DFT results

Crystal  Symmetry  Theory  Volume [Å³ per atom]
Sr2MgAg  Amm2  r2SCAN meta-GGA  35.5